GaAsCl (P-3m1, trigonal) | HSE06 with spin-orbit coupling | difference between the direct and fundamental band gaps (HSE06+SOC): 0.01 eV | decrease in the HSE06 bandgap on including SOC: 0.12 eV
Na3AlBi2 (Ibam) | HSE06 with spin-orbit coupling | difference between the direct and fundamental band gaps (HSE06+SOC): 0.00 eV | decrease in the HSE06 bandgap on including SOC: 0.54 eV